Computed values

- CSi3 (R3m, no. 160): GGA-PBEsol unit-cell volume (hexagonal axes, Z = 3) 170.3 Å³
- ScPd2Sb (I4/mmm): PET-MAD-S 1.6 (machine-learned potential) unit cell volume (8 atoms) 141.8 Å³
- Mo2HgTe4 (P-3m1, no. 164): r²SCAN+rVV10 unit cell volume 184.7 Å³, number of atoms in the cell 7, volume per atom 26.39 Å³
- Al5CuZr2 (P4/mmm, no. 123): r²SCAN unit cell volume 133.0 Å³, number of atoms in the cell 8
- AlGaAs2 (P3m1, no. 156): r²SCAN volume of the unit cell 273.9 Å³, number of atoms in the cell 12
- NbTcS2Br2 (Imm2): r²SCAN cell volume 514.1 Å³, number of formula units Z 4, volume per atom 21.42 Å³
- Hg3CdTe4 (P-43m, no. 215): PBEsol+D3(BJ) conventional cell volume 265.0 Å³, number of formula units Z 1
- strontium arsenide (Sr3As2) (Pnma, no. 62): r²SCAN unit cell volume 648.2 Å³, number of formula units Z 4
- PtRh (I41/amd, no. 141): vdW-DF unit cell volume (Z = 4) 124.3 Å³, volume per atom 15.54 Å³
- CaNaSb (P4/nmm, no. 129): r²SCAN+rVV10 unit cell volume 206.1 Å³, number of atoms in the cell 6
- Sn4H8N2S2 (C2/c, no. 15): r²SCAN+rVV10 cell volume V 1044 Å³, number of atoms in the cell 64, volume per atom 16.31 Å³
- SnOHBr (P212121, no. 19): r²SCAN+rVV10 volume of the unit cell 297.0 Å³, number of atoms in the cell 16